Simulation summary

Calculations on MgGa3GeN5 (C2221) (temperature: 300) with HSE06 yield a phonon thermal conductivity along c at room temperature from Boltzmann transport calculations with the HSE06 hybrid functional of 94.10 W/(m K).
Calculations on tetragonal Fe3Rh4Si (I4/mmm, tetragonal) with r2SCAN yield a shear modulus of 88.1 GPa, a Young's modulus of 233 GPa, a lateral contraction ratio ν of 0.32, a density of 9.58 g/cm^3, a bulk modulus (K) of 219 GPa and a universal anisotropy factor A_U of 0.55.